Simulation summary

[r2SCAN+U] InV₂O₆ [#2], calculated at 600 K: cubic forces at classical thermal displacements percent of harmonic = 21, four phonon percent of heat carrying phonons scattering = 11, tunnelling percent of conductivity = 31
[DFT-r2SCAN] KGaAsH [#156]: mean Bader basin volume (K) = 21.3 Å³, mean Bader basin volume (Ga) = 17.2 Å³, mean Bader basin volume (As) = 35.0 Å³, mean Bader basin volume (H) = 11.2 Å³
[DFT-r2SCAN] SrAgPdGe2 [I-4m2]: resistivity times mean free path, ρλ (along c) = 10.42 10⁻¹⁶ Ω m²
[r2SCAN+U+rVV10] NaTlMoCl₆ [#163]: magnetic moment = 0.00 μB/atom